Computed values

crystal  symmetry  theory  result
monoclinic Cs₃Np₂OCl₁₀  C2/m  r²SCAN+U  field gradient Vzz (O) 2.70 ×10²¹ V/m²; field gradient's asymmetry (O) 0.05; quadrupole coupling size (O) 1.67 MHz; highest NQR line (O) 0.502 MHz
rhombohedral SrZnSbI  R3̄m  r²SCAN+rVV10  field gradient Vzz (Sr) -0.25 ×10²¹ V/m²; field gradient's asymmetry (Sr) 0.00; quadrupole coupling size (Sr) 1.85 MHz; highest NQR line (Sr) 0.308 MHz; field gradient Vzz (Zn) 0.72 ×10²¹ V/m²; field gradient's asymmetry (Zn) 0.00
cubic Ca₆Ge₂N  Fm3̄m  r2SCAN  field gradient Vzz (Ca) -2.79 ×10²¹ V/m²; field gradient's asymmetry (Ca) 0.00; quadrupole coupling size (Ca) 2.76 MHz; highest NQR line (Ca) 0.591 MHz; field gradient Vzz (Ge) 0.00 ×10²¹ V/m²; field gradient Vzz (N) 0.00 ×10²¹ V/m²
cubic Sr₃LaFe₄O₁₂  Im3̄m  r²SCAN+U  field gradient Vzz (Sr) -1.22 ×10²¹ V/m²; field gradient's asymmetry (Sr) 0.00; quadrupole coupling size (Sr) 9.00 MHz; highest NQR line (Sr) 1.50 MHz; field gradient Vzz (La) 0.00 ×10²¹ V/m²; field gradient Vzz (Fe) -0.57 ×10²¹ V/m²